At the DFT-r2SCAN level, Sr3H5Cl (Cmcm) shows a field gradient Vzz (Cl) of -1.00 ×10²¹ V/m², a field gradient's asymmetry (Cl) of 0.81, a quadrupole coupling size (Cl) of 1.97 MHz and a highest NQR line (Cl) of 1.09 MHz.